DFT results

At the r²SCAN+rVV10 with HSE06 band edges level, cubic Cs$_{2}$TeBr$_{6}$(100) deposited on tetragonal AlGaAs$_{2}$(001) [zincblende (100)] shows a valence band offset E$_{v}$(film) − E$_{v}$(substrate) of -1.81 eV and a conduction band offset E$_{c}$(film) − E$_{c}$(substrate) of -1.12 eV.

According to r²SCAN, Hg$_{2}$S$_{5}$SnZn$_{2}$ in C222$_{1}$ has a mass per unit volume of 5.493 g/cc, a mean distance to the closest neighbouring atom of 2.447 Å, a cell parameter a of 5.903 Å, a lattice parameter b of 28.24 Å, a cell length c of 5.882 Å and an avg. NN distance at the Sn site (4 neighbors) of 2.765 Å.

At the HSE06 + spin-orbit coupling level, conduction electrons in chondrodite F$_{2}$Mg$_{5}$O$_{8}$Si$_{2}$ shows a Seebeck coefficient (1e+18 cm⁻³ doping, 900 K) of -531 μV/K, a Seebeck coefficient (1e+19 cm⁻³ doping, 900 K) of -334 μV/K and a Seebeck coefficient (1e+20 cm⁻³ doping, 900 K) of -153 μV/K.

According to r²SCAN, Ca$_{3}$N$_{8}$Nb$_{3}$Ti in R$\bar{3}$m has a cell volume per atom of 12.5 A^3/atom.

At the r²SCAN level, Ga2Se2S in Cc shows a strongest IR peak position of 314 cm^-1, a maximum IR mode intensity of 277 km/mol, an infrared intensity sum of 1300 km/mol and a highest polar longitudinal optical phonon frequency of 349 cm^-1.

According to HSE, Fe$_{2}$O$_{5}$Sr$_{3}$ in Immm has a magnetic moment of 0.00 μ_B/atom.

At the r²SCAN-L level, CrB-type NbB in Cmcm shows a ΔE$_{f}$ of -0.79 eV per atom.

At the GGA-PBEsol level, NbPb$_{4}$Rh$_{6}$Ti in Cmmm (remark: without LO-TO splitting) shows a highest optical phonon frequency at Γ of 243 cm^-1.

According to r²SCAN with HSE06 band edges, the point defect $\mathrm{V_{Li}}$ in LiO$_{2}$Sc in I4$_{1}$/amd (in the growth limit that most favours this defect) has a formation energy at the VBM for charge state +2 of 1.47 eV, a formation energy at the VBM for charge state 0 of 2.01 eV and a formation energy at the VBM for charge state -1 of 2.95 eV.

According to r²SCAN, HfZr2 in P-62m has a plasma energy ħω_p of 3.67 eV, an rms Fermi velocity ⟨v_F²⟩^(1/2) of 4.15 ×10⁵ m/s, a product of electrical resistivity ρ and carrier mean free path λ of 16.2 ×10⁻¹⁶ Ω m², a min. plasma freq. of 3.60 eV, a largest principal plasma frequency of 3.79 eV and a resistivity–mean free path product along the best axis of 13.4 ×10⁻¹⁶ Ω m².

At the CCSD(T) embedded in RPA+ level, diffusion of interstitial Mg in hexagonal La$_{2}$O$_{3}$ (charge state +2) (remark: The lowest form's or the saddle's largest moves, in the smaller cell and then in HSE06, add up to over 0.8 Å, so HSE06's value is less sure; this method missed its lab check) shows an activation energy for migration in the (0 0 1) plane of 0.77 eV.

According to r²SCAN, Nb$_{2}$Se$_{3}$ in P2$_{1}$/m has a mean imaginary part of the interband dielectric function from 800 to 2500 nm of 16.

At the DFT-LDA level, TlInBr3 in R3 (remark: doubtful: it includes the strain energy of another functional's geometry) shows a ΔE$_{f}$ of -0.97 eV per atom.

At the r²SCAN+rVV10 level, BaCaCdSb$_{2}$ in Cmc2$_{1}$ shows an rms atomic displacement of barium per Cartesian direction at 298 K of 0.115 Å, an rms atomic displacement of calcium per Cartesian direction at 298 K of 0.110 Å, an rms atomic displacement of cadmium per Cartesian direction at 298 K of 0.117 Å and an rms atomic displacement of antimony per Cartesian direction at 298 K of 0.102 Å.

According to r²SCAN+U, FeMgO$_{4}$Sn in Imma has a V$_{zz}$ at the Sn nucleus of -8.98 ×10²¹ V/m² and a Sn quadrupolar asymmetry parameter η$_{Q}$ of 0.74.

According to derived from HSE06 and from an estimate of the branch point (r²SCAN+rVV10), Ba4P2O in Cmce has a shifted branch-point energy relative to the valence band maximum of 0.973 eV.

According to r²SCAN+rVV10, InK$_{3}$Np$_{2}$S$_{6}$ in C2/m has an energy above the hull (EAH) of 37 meV/atom, a cohesive energy (E$_{coh}$) of 4.45 eV per atom, a mass per unit volume of 4.76 g/cc and a formation energy with SOC of -1.588 eV per atom.

According to r²SCAN, Au$_{4}$Ba$_{3}$Mg$_{7}$ in C2/m has a g(E$_{F}$) of 0.61 per eV per atom.

At the r²SCAN level, CuO$_{8}$P$_{2}$Sn in P2$_{1}$/m shows an unsigned on-site spin magnetic moment (Cu, w/ SOC) of 0.71 Bohr magnetons.

According to Meep, on r²SCAN with the gap of HSE06, GaNb$_{2}$O$_{8}$Sc in Cm has an ER of the wire-grid polarizer (WGP) at 193 nm of 45.7 dB and a wire-grid polarizer transmittance at 193 nm of 17 %.

At the HSE06 + spin-orbit coupling level, the interface of In$_{0.25}$Ga$_{0.75}$P$_{0.9375}$Sb$_{0.0625}$ with Ge on GaAs(110) shows a valence band offset E$_{v}$(first layer) − E$_{v}$(second layer) of -0.784 eV, a calculated band gap E$_{g}$ of the first layer of 1.744 eV and a calculated band gap E$_{g}$ of the second layer of 0.711 eV.

According to r²SCAN+rVV10, Cs$_{2}$KTe$_{3}$ in Cmcm has an unscreened Drude ħω_p of 3.30 eV, a lowest of the three principal unscreened plasma energies of 0.10 eV, a lowest plasmon energy of 2.37 eV, a photon-energy span of the clear window above the plasmon of 0.03 eV and a solar absorptivity of the opaque material of 66 %.

At the r²SCAN level, the (213) Pt$_{2}$Si surface in I4/mmm shows a surface energy per unit area of 1.52 J/m2.

At the r²SCAN level, Mo$_{2}$Ti$_{3}$ in R$\bar{3}$m shows a C$_{11}$ of 239 GPa, a C$_{12}$ of 137 GPa, a C$_{13}$ of 105 GPa, a C$_{33}$ of 254 GPa, a C$_{44}$ of 63.8 GPa and a C$_{14}$ of 14.5 GPa.